Calculated properties

Calculations on Ba2ZnIn7 (space group P4mm) with r2SCAN+rVV10, from the optical spectrum yield a plasma energy of the free electrons of 4.17 eV.
Calculations on CsLa3Te4 (space group P6_3/mmc, hexagonal) with r2SCAN+rVV10, from the optical spectrum yield a plasma energy of the free electrons of 2.50 eV.